DFT results

[r²SCAN] Mo2Pd5Pt5 (C2/m, monoclinic): convex hull distance ΔE_hull = 26 meV/atom, cohesive energy = 5.20 eV per atom, density of states at the Fermi level = 0.80 per eV per atom, Sommerfeld constant without mass enhancement = 22.7 mJ/(mol K²), mass density = 15.62 g/cm³, ΔEf with SOC = -0.186 eV per atom
[r²SCAN] BaPt2Ga3 (Cmcm, orthorhombic): convex hull distance ΔE_hull = 34 meV/atom, cohesive energy = 4.44 eV per atom, density of states at the Fermi level = 0.37 per eV per atom, Sommerfeld constant without mass enhancement = 5.22 mJ/(mol K²), mass density = 10.21 g/cm³, ΔEf with SOC = -0.775 eV per atom
[r²SCAN] CaLaCo4P4 (P4/mmm, tetragonal): convex hull distance ΔE_hull = 1 meV/atom, cohesive energy = 4.78 eV per atom, density of states at the Fermi level = 0.50 per eV per atom, Sommerfeld constant without mass enhancement = 11.7 mJ/(mol K²), mass density = 5.96 g/cm³
[r²SCAN] ScFe5Al7 (Imm2): convex hull distance ΔE_hull = 0.0 meV/atom, cohesive energy = 4.39 eV per atom, density of states at the Fermi level = 0.35 per eV per atom, Sommerfeld constant without mass enhancement = 10.7 mJ/(mol K²), mass density = 4.66 g/cm³
[r2SCAN+rVV10] Ag2ScTe3 (C2/m, monoclinic): convex hull distance ΔE_hull = 54 meV/atom, cohesive energy = 3.60 eV per atom, density of states at the Fermi level = 0.40 per eV per atom, Sommerfeld constant without mass enhancement = 5.64 mJ/(mol K²), mass density = 6.50 g/cm³, ΔEf with SOC = -0.588 eV per atom
[r²SCAN] W2Co9Ni (P4/mmm, tetragonal): convex hull distance ΔE_hull = 140 meV/atom, cohesive energy = 5.13 eV per atom, density of states at the Fermi level = 0.74 per eV per atom, Sommerfeld constant without mass enhancement = 20.9 mJ/(mol K²), mass density = 11.86 g/cm³, ΔEf with SOC = 0.135 eV per atom
[r²SCAN] CrCoP (P-62m, hexagonal): convex hull distance ΔE_hull = 15 meV/atom, cohesive energy = 4.41 eV per atom, density of states at the Fermi level = 0.68 per eV per atom, Sommerfeld constant without mass enhancement = 4.80 mJ/(mol K²), mass density = 6.85 g/cm³
[r²SCAN] YAgAu2Al2 (P-3m1, trigonal): convex hull distance ΔE_hull = 45 meV/atom, cohesive energy = 4.11 eV per atom, density of states at the Fermi level = 0.40 per eV per atom, Sommerfeld constant without mass enhancement = 5.58 mJ/(mol K²), mass density = 9.38 g/cm³, ΔEf with SOC = -0.634 eV per atom
[r²SCAN] Y3RhPt2InSn2 (Amm2): convex hull distance ΔE_hull = 0.0 meV/atom, cohesive energy = 5.35 eV per atom, density of states at the Fermi level = 0.43 per eV per atom, Sommerfeld constant without mass enhancement = 9.09 mJ/(mol K²), mass density = 9.60 g/cm³, ΔEf with SOC = -1.105 eV per atom
[r²SCAN] CaMgAg2Sb2 (Pm): convex hull distance ΔE_hull = 76 meV/atom, cohesive energy = 2.93 eV per atom, density of states at the Fermi level = 0.03 per eV per atom, Sommerfeld constant without mass enhancement = 0.48 mJ/(mol K²), mass density = 5.89 g/cm³, ΔEf with SOC = -0.498 eV per atom
[r²SCAN] Pt8Zn2Sn (C2/m, monoclinic): convex hull distance ΔE_hull = 71 meV/atom, cohesive energy = 5.03 eV per atom, density of states at the Fermi level = 0.60 per eV per atom, Sommerfeld constant without mass enhancement = 15.6 mJ/(mol K²), mass density = 17.78 g/cm³, ΔEf with SOC = -0.304 eV per atom
[r²SCAN] Ca3Rh4Ge4 (I-43m, cubic): convex hull distance ΔE_hull = 19 meV/atom, cohesive energy = 4.79 eV per atom, density of states at the Fermi level = 0.38 per eV per atom, Sommerfeld constant without mass enhancement = 10.0 mJ/(mol K²), mass density = 6.32 g/cm³
[r²SCAN] V6WMn2 (C2/m, monoclinic): convex hull distance ΔE_hull = 63 meV/atom, cohesive energy = 4.78 eV per atom, density of states at the Fermi level = 0.74 per eV per atom, Sommerfeld constant without mass enhancement = 15.75 mJ/(mol K²), mass density = 8.63 g/cm³, ΔEf with SOC = -0.057 eV per atom
[r²SCAN] Y3CSe2 (Fddd, orthorhombic): convex hull distance ΔE_hull = 0.0 meV/atom, cohesive energy = 5.82 eV per atom, density of states at the Fermi level = 0.28 per eV per atom, Sommerfeld constant without mass enhancement = 3.90 mJ/(mol K²), mass density = 5.65 g/cm³
[r²SCAN] V5Ru2 (C2/m, monoclinic): convex hull distance ΔE_hull = 0.0 meV/atom, cohesive energy = 5.50 eV per atom, density of states at the Fermi level = 0.61 per eV per atom, Sommerfeld constant without mass enhancement = 10.01 mJ/(mol K²), mass density = 8.23 g/cm³
[r²SCAN] IrAl6 (Cmcm, orthorhombic): convex hull distance ΔE_hull = 64 meV/atom, cohesive energy = 4.46 eV per atom, density of states at the Fermi level = 0.33 per eV per atom, Sommerfeld constant without mass enhancement = 5.46 mJ/(mol K²), mass density = 5.39 g/cm³, ΔEf with SOC = -0.361 eV per atom